Simulation summary

NiZn₂ (space group Pnma) by DFT-r2SCAN => net magnetic moment 0.00 μB/atom